At the optB86b-vdW level, BiKS (space group No. 164) shows a net magnetization of 0.00 μB per atom.

At the r²SCAN+U level, GaInMnO4 (space group No. 74) shows a net magnetization of 0.00 μB per atom.